SnV3Br8 [R-3m, #166] / r2SCAN+U+rVV10 / total spin moment 0.00 μB/formula unit
Li2BaAs2 [I4/mmm, #139] / r2SCAN+rVV10 / total spin moment 0.00 μB/formula unit
Cs2PdAu2 [Immm] / r2SCAN+rVV10 / total spin moment 0.00 μB/formula unit
Cs2Pt3Pb5 [P6/mmm] / DFT (r2SCAN) / total spin moment 0.00 μB/formula unit